formula; space group; functional; result
ordered Mg0.5Hg0.5S; Pmc21, No. 26; AM05; m_e* 0.17 m₀
WVSi2C4; P3m1, No. 156; DFT (r2SCAN); softest optical mode frequency at q = 0 (negative if unstable) 93.50 cm-1